Calculated properties

- SnCu3 (P63/mmc, hexagonal), +3% biaxial strain in the (11-20) plane: DFT-r2SCAN density of states within about 0.2 eV of the Fermi energy 0.273 states/eV per atom, energy relative to the unstrained structure 10.69 meV/atom, average in-plane stress (σxx + σyy)/2 (tensile > 0) 4.295 GPa